[LDA] ordered GeTe0.75Se0.25 in Pm-3m: unit cell volume (8 atoms) = 197.4 Å³
[PBE] Ta3W2C5 in I4/mmm: unit cell volume = 218.8 Å³, number of formula units Z = 2
[r2SCAN+rVV10] HfGe2O6 in C2/c: volume of the unit cell (36 atoms) = 499.7 Å³, volume per atom = 13.88 Å³
[r2SCAN] Li15Cu8Al6 in R-3m: cell volume V (hexagonal axes) = 1184 Å³, number of formula units Z = 3
[r2SCAN+rVV10] ordered ZrS0.5Se1.25Te0.25 in P3m1: cell volume = 306.7 Å³, number of atoms in the cell = 12
[r2SCAN] Mg4HfN4 in C2/c: volume of the conventional unit cell (36 atoms) = 444.6 Å³
[r2SCAN] matlockite-type BaClF in P4/nmm: conventional cell volume (Z = 2) = 140.5 Å³
[PBEsol] ThTlAuSeS2 in Cmcm: conventional cell volume = 616.1 Å³, number of atoms in the cell = 24